Calculated properties

crystal  symmetry  system  method  result
La3Ir0.875Nb0.125O7  Cmcm  random alloy  DFT (r2SCAN)  mean abs. μ$_{spin}$ in Ir spheres 0.79 Bohr magnetons; mean abs. μ$_{spin}$ in O spheres 0.07 Bohr magnetons
Gd1.25La0.75CuO4  I4/mmm  random alloy  DFT (r2SCAN)  mean abs. μ$_{spin}$ in Gd spheres 6.84 Bohr magnetons; mean abs. μ$_{spin}$ in Cu spheres 0.48 Bohr magnetons
Hf0.619Cr0.381Se2  P-3m1  random alloy  r2SCAN+rVV10  mean abs. μ$_{spin}$ in Cr spheres 2.76 Bohr magnetons; mean abs. μ$_{spin}$ in Se spheres 0.08 Bohr magnetons
Mg$_{0.75}$Cu$_{0.25}$O  Fm-3m  substitutionally disordered alloy  DFT (r2SCAN)  mean abs. μ$_{spin}$ in Cu spheres 0.66 Bohr magnetons
Al$_{0.938}$Ti$_{0.062}$N  P6$_{3}$mc  substitutionally disordered alloy  DFT (r2SCAN)  mean abs. μ$_{spin}$ in Ti spheres 0.53 Bohr magnetons
Gd$_{3}$Bi$_{0.25}$Sb$_{0.75}$O$_{3}$  C2/m  substitutionally disordered alloy  DFT (r2SCAN)  mean abs. μ$_{spin}$ in Gd spheres 6.84 Bohr magnetons
Zr$_{1.875}$Rh$_{1.125}$N$_{4}$  Pnma  substitutionally disordered alloy  DFT (r2SCAN)  mean abs. μ$_{spin}$ in Rh spheres 0.17 Bohr magnetons
Cu$_{3}$As$_{0.75}$Fe$_{0.25}$S$_{4}$  I-42m  substitutionally disordered alloy  DFT (r2SCAN)  mean abs. μ$_{spin}$ in Fe spheres 3.28 Bohr magnetons